{"compound": "Rb2SrSnIBr5", "space_group": "Pmmm", "method": "PET-MAD-S 1.6+D3(BJ) (machine-learned potential)", "unit-cell volume (10 atoms) [Å³]": 414.7}
{"compound": "Bi₄O₅Se", "space_group": "C2/c, no. 15", "method": "r2SCAN+rVV10", "cell volume V (Z = 4) [Å³]": 699.2}